| formula | space group | case | method | result |
|---|---|---|---|---|
| Ag2Mn(BO3)2 | No. 148 | at 600 K | r2SCAN+U | median group velocity of heat-carrying phonons along the direction of highest thermal conductivity 2.1 km/s; median phonon lifetime (heat-carrying modes, κ_max direction) 0.58 ps |
| SrCuCrS3 | No. 63 | at 600 K | r2SCAN | median phonon group velocity (heat-carrying modes, minimum-κ direction) 2.0 km/s; median lifetime of heat-carrying phonons along the direction of lowest thermal conductivity 3.1 ps |
| Sr2Fe3O3Se2 | No. 55 | at 600 K | r2SCAN | median phonon group velocity (heat-carrying modes, minimum-κ direction) 1.9 km/s; median lifetime of heat-carrying phonons along the direction of lowest thermal conductivity 2.5 ps |
| Sc4Te5Se | C2/m | at 300 K | r2SCAN+rVV10 | median phonon group velocity (heat-carrying modes, minimum-κ direction) 1.2 km/s; median lifetime of heat-carrying phonons along the direction of lowest thermal conductivity 28 ps |